When electrons in SrBiVO5 in P-1 is calculated with r2SCAN + spin-orbit coupling, the highest power factor over relaxation time (300 K) is 11 ×10¹⁰ W/(m K² s), the highest power factor over relaxation time (600 K) is 16 ×10¹⁰ W/(m K² s) and the highest power factor over relaxation time (900 K) is 15 ×10¹⁰ W/(m K² s).
When holes in β-Y2Si2O7 in C2/m is calculated with HSE06 + spin-orbit coupling, the highest power factor over relaxation time (300 K) is 13 ×10¹⁰ W/(m K² s), the highest power factor over relaxation time (600 K) is 23 ×10¹⁰ W/(m K² s) and the highest power factor over relaxation time (900 K) is 26 ×10¹⁰ W/(m K² s).
When p-type carriers in monoclinic Sr2ZnAsN in P21/m, No. 11 is calculated with r2SCAN + spin-orbit coupling (remark: The undoped crystal's own electrons and holes change the coefficient by 10 μV/K or more up to 10¹⁸ per cm³ at 900 K, and the second set's often at heavier doping and lower temperature too. Those values hang on the gap, and on giving electrons and holes the same relaxation time. r2SCAN usually makes a gap too narrow), the highest power factor over relaxation time (300 K) is 8.1 ×10¹⁰ W/(m K² s), the highest power factor over relaxation time (600 K) is 21 ×10¹⁰ W/(m K² s) and the highest power factor over relaxation time (900 K) is 32 ×10¹⁰ W/(m K² s).
When holes in BaGaSbO5 in C2/c is calculated with r2SCAN + spin-orbit coupling, the highest power factor over relaxation time (300 K) is 12 ×10¹⁰ W/(m K² s), the highest power factor over relaxation time (600 K) is 17 ×10¹⁰ W/(m K² s) and the highest power factor over relaxation time (900 K) is 18 ×10¹⁰ W/(m K² s).
When conduction-band electrons in monoclinic ordered AgAlSe0.5S1.5 in C2, No. 5 is calculated with r2SCAN + spin-orbit coupling, the highest power factor over relaxation time (300 K) is 1.9 ×10¹⁰ W/(m K² s), the highest power factor over relaxation time (600 K) is 5.3 ×10¹⁰ W/(m K² s) and the highest power factor over relaxation time (900 K) is 9.5 ×10¹⁰ W/(m K² s).
When electrons in CaSb2O4 in C2/m is calculated with r2SCAN + spin-orbit coupling, the highest power factor over relaxation time (300 K) is 9.6 ×10¹⁰ W/(m K² s), the highest power factor over relaxation time (600 K) is 27 ×10¹⁰ W/(m K² s) and the highest power factor over relaxation time (900 K) is 45 ×10¹⁰ W/(m K² s).
We ran r2SCAN + spin-orbit coupling on conduction-band electrons in orthorhombic MgBeTe2 in Pmn21, No. 31 and found that its highest power factor over relaxation time (300 K) is 6.0 ×10¹⁰ W/(m K² s), its highest power factor over relaxation time (600 K) is 21 ×10¹⁰ W/(m K² s) and its highest power factor over relaxation time (900 K) is 40 ×10¹⁰ W/(m K² s).
We ran r2SCAN + spin-orbit coupling on holes in K2PtBr4 in P4/mmm (remark: The undoped crystal's own electrons and holes change the coefficient by 10 μV/K or more up to 10¹⁸ per cm³ at 900 K, and the second set's often at heavier doping and lower temperature too. Those values hang on the gap, and on giving electrons and holes the same relaxation time. r2SCAN usually makes a gap too narrow. HSE06 gives these bands a gap of 2.53 eV) and found that its highest power factor over relaxation time (300 K) is 8.2 ×10¹⁰ W/(m K² s), its highest power factor over relaxation time (600 K) is 13 ×10¹⁰ W/(m K² s) and its highest power factor over relaxation time (900 K) is 12 ×10¹⁰ W/(m K² s).
When holes in NaZn4As3 in R-3m is calculated with HSE06 + spin-orbit coupling, the highest power factor over relaxation time (with a coefficient of at least 100 microvolt per K, 300 K) is 3.2 ×10¹⁰ W/(m K² s), the highest power factor over relaxation time (with a coefficient of at least 100 microvolt per K, 600 K) is 13 ×10¹⁰ W/(m K² s) and the highest power factor over relaxation time (with a coefficient of at least 100 microvolt per K, 900 K) is 25 ×10¹⁰ W/(m K² s).
When holes in Y3InO6 in Cmc21 is calculated with r2SCAN + spin-orbit coupling, the highest power factor over relaxation time (300 K) is 16 ×10¹⁰ W/(m K² s), the highest power factor over relaxation time (600 K) is 22 ×10¹⁰ W/(m K² s) and the highest power factor over relaxation time (900 K) is 23 ×10¹⁰ W/(m K² s).
We ran r2SCAN + spin-orbit coupling on p-type carriers in orthorhombic Ca2TiO4 in Fddd, No. 70 and found that its highest power factor over relaxation time (300 K) is 17 ×10¹⁰ W/(m K² s), its highest power factor over relaxation time (600 K) is 22 ×10¹⁰ W/(m K² s) and its highest power factor over relaxation time (900 K) is 23 ×10¹⁰ W/(m K² s).
When electrons in BaVO3Cl in Pnma is calculated with r2SCAN + spin-orbit coupling, the highest power factor over relaxation time (300 K) is 5.9 ×10¹⁰ W/(m K² s), the highest power factor over relaxation time (600 K) is 7.3 ×10¹⁰ W/(m K² s) and the highest power factor over relaxation time (900 K) is 6.4 ×10¹⁰ W/(m K² s).
When p-type carriers in orthorhombic LiSr2Ge3 in Fmmm, No. 69 is calculated with r2SCAN + spin-orbit coupling (remark: The undoped crystal's own electrons and holes change the coefficient by 10 μV/K or more up to 10²⁰ per cm³ at 300 K, up to 10²¹ at 600 K and up to 10²¹ at 900 K, and the second set's often at heavier doping and lower temperature too. Those values, of which some even have their sign reversed, hang on the overlap, and on giving electrons and holes the same relaxation time. r2SCAN can close a real gap. HSE06 gives these bands no gap), the highest power factor over relaxation time (300 K) is 0.36 ×10¹⁰ W/(m K² s), the highest power factor over relaxation time (600 K) is 0.61 ×10¹⁰ W/(m K² s) and the highest power factor over relaxation time (900 K) is 0.47 ×10¹⁰ W/(m K² s).
We ran HSE06 + spin-orbit coupling on p-type carriers in cubic NiP2 in Pa-3, No. 205 and found that its highest power factor over relaxation time (with a coefficient of at least 100 microvolt per K, 300 K) is 22 ×10¹⁰ W/(m K² s) and its highest power factor over relaxation time (with a coefficient of at least 100 microvolt per K, 600 K) is 85 ×10¹⁰ W/(m K² s).
We ran HSE06 + spin-orbit coupling on p-type carriers in rhombohedral CuInTeS in R3m, No. 160 and found that its highest power factor over relaxation time (300 K) is 3.0 ×10¹⁰ W/(m K² s), its highest power factor over relaxation time (600 K) is 6.3 ×10¹⁰ W/(m K² s) and its highest power factor over relaxation time (900 K) is 8.2 ×10¹⁰ W/(m K² s).
When electrons in CdSiN2 in Pna21 is calculated with r2SCAN + spin-orbit coupling, the highest power factor over relaxation time (300 K) is 2.3 ×10¹⁰ W/(m K² s), the highest power factor over relaxation time (600 K) is 6.4 ×10¹⁰ W/(m K² s) and the highest power factor over relaxation time (900 K) is 12 ×10¹⁰ W/(m K² s).
We ran HSE06 + spin-orbit coupling on conduction-band electrons in orthorhombic ZrSe5 in Cmcm, No. 63 and found that its highest power factor over relaxation time (with a coefficient of at least 100 microvolt per K, 300 K) is 15 ×10¹⁰ W/(m K² s) and its highest power factor over relaxation time (with a coefficient of at least 100 microvolt per K, 600 K) is 42 ×10¹⁰ W/(m K² s).
When holes in Sr2TiO4 in P21/c is calculated with HSE06 + spin-orbit coupling (remark: The holes are so heavy that they may hop rather than move in bands, which the calculation assumes), the highest power factor over relaxation time (300 K) is 7.2 ×10¹⁰ W/(m K² s).
When conduction-band electrons in tetragonal SrTe2 in I4/mcm, No. 140 is calculated with r2SCAN + spin-orbit coupling (remark: The undoped crystal's own electrons and holes change the coefficient by 10 μV/K or more up to 10¹⁸ per cm³ at 600 K and up to 10¹⁹ at 900 K, and the second set's often at heavier doping and lower temperature too. Those values hang on the gap, and on giving electrons and holes the same relaxation time. r2SCAN usually makes a gap too narrow. HSE06 gives these bands a gap of 0.84 eV), the highest power factor over relaxation time (with a coefficient of at least 100 microvolt per K, 300 K) is 49 ×10¹⁰ W/(m K² s).
When p-type carriers in cubic CsAlO2 in Fd-3m, No. 227 is calculated with r2SCAN + spin-orbit coupling, the highest power factor over relaxation time (300 K) is 36 ×10¹⁰ W/(m K² s), the highest power factor over relaxation time (600 K) is 56 ×10¹⁰ W/(m K² s) and the highest power factor over relaxation time (900 K) is 65 ×10¹⁰ W/(m K² s).
We ran r2SCAN + spin-orbit coupling on holes in Sr5Ge2N6 in C2/c and found that its highest power factor over relaxation time (300 K) is 6.8 ×10¹⁰ W/(m K² s).
When electrons in Nd2O2Te in I4/mmm is calculated with HSE, the highest power factor over relaxation time (300 K) is 14 ×10¹⁰ W/(m K² s), the highest power factor over relaxation time (600 K) is 28 ×10¹⁰ W/(m K² s) and the highest power factor over relaxation time (900 K) is 41 ×10¹⁰ W/(m K² s).
When p-type carriers in tetragonal ThOSe in P4/nmm, No. 129 is calculated with HSE06 + spin-orbit coupling, the highest power factor over relaxation time (with a coefficient of at least 100 microvolt per K, 300 K) is 2.5 ×10¹⁰ W/(m K² s) and the highest power factor over relaxation time (with a coefficient of at least 100 microvolt per K, 600 K) is 13 ×10¹⁰ W/(m K² s).
We ran HSE06 + spin-orbit coupling on conduction-band electrons in rhombohedral ZrTi2Ni9 in R-3m, No. 166 and found that its highest power factor over relaxation time (300 K) is 0.32 ×10¹⁰ W/(m K² s) and its highest power factor over relaxation time (600 K) is 0.093 ×10¹⁰ W/(m K² s).